Simulation summary

Ag8In2PbSb4Sn (Cmmm) by HSE06 → volume of the conventional unit cell (32 atoms) 753.6 Å³
CdIn3Sr2 (Cm) by r2SCAN → unit cell volume 354.2 Å³, number of atoms in the cell 12
Cu6P5Sr2 (I4/mmm) by r2SCAN+rVV10 → unit cell volume (Z = 2) 405.9 Å³, volume per atom 15.61 Å³
BaCaOTe (P63mc) by HSE06 → cell volume 247.6 Å³, number of atoms in the cell 8, volume per atom 30.95 Å³